Y3AgSiSe7 [R3] by r2SCAN+rVV10 => unit cell volume (hexagonal axes, Z = 3) 949.0 Å³
Eu3Zn3Sb4 [I-43d] by PBE+U => volume of the conventional unit cell 1059 Å³, number of formula units Z 4
CrPt2Cd [P4/mmm] by r²SCAN => unit cell volume (4 atoms) 62.72 Å³
Fe2GaGe [I4/mmm] by r²SCAN => unit cell volume (Z = 2) 108.3 Å³